| Crystal | Space group | Case | Method | Remark | Result |
|---|---|---|---|---|---|
| rock salt BaTe | No. 225 | point defect V_Te, in the growth that favours it most | r2SCAN+rVV10 with HSE06 band edges | further charges may be stable | formation energy (charge +2, Fermi level at VBM) -2.90 eV; formation energy (charge +1, Fermi level at VBM) -1.75 eV; formation energy (charge 0, Fermi level at VBM) 0.50 eV |
| BeAl2Po4 | I-4 | - | r2SCAN+rVV10 | - | energy above the convex hull 0.0 meV per atom; cohesive energy Ec 3.26 eV per atom; ρ 6.78 g/cc; formation energy E_f calculated with spin–orbit coupling (SOC) -0.117 eV per atom |
| BaMn2As2 | No. 139 | - | HSE06 hybrid DFT | - | computed smallest direct gap 1.33 eV |
| RbNaThCl6 | P-31c | - | HSE06 hybrid DFT | - | computed smallest direct gap 6.83 eV; computed energy gap including spin-orbit interaction 6.73 eV; computed Eg^dir (with SOC) 6.73 eV |